## CuPd3O4(211) (space group Pnnm)
r²SCAN+rVV10 results
surface energy: 1.4 J/m2

## ordered Mg0.5Zn0.5S (space group Cm)
r²SCAN shifted to the HSE06 gap results
refractive index at 589 nm (at 13° from c): 2.18
refractive index at 589 nm (along b): 2.19
refractive index at 589 nm (at 15° from a): 2.20

## PbBiPuO6 (space group P-31c)
hybrid DFT (HSE06) results
theoretical band gap: 2.5 eV

## IrSbP (space group P21212)
DFT (r2SCAN) results
magnetic moment: 0.0 μB/atom

## KCeAlS4 (space group P21/m)
r²SCAN with spin–orbit coupling results
valence spin splitting: 0.00 meV
valence spin splitting coefficient α: 0.00 eV Å
conduction spin splitting: 0.00 meV
conduction spin splitting coefficient α: 0.00 eV Å

## SnGeTe2 (space group P63mc), (10-10) surface
DFT (r2SCAN) results
remark: perhaps lowered by a distortion
surface energy: 0.3 J/m2

## TbCo4B (space group P6/mmm)
DFT (r2SCAN) results
remark: metallic, and in good metals electrons carry most of the heat
bulk over shear modulus: 2.16
longitudinal sound speed: 5.44 km/s
transverse sound speed: 2.91 km/s
mean sound speed: 3.25 km/s
Debye temperature: 419 K
minimum lattice thermal conductivity: 1.2 W/(m K)

## TiAlMoNi (space group Cmm2)
MACE-MPA-0 (machine-learned potential) results
formation energy: -0.3 eV/atom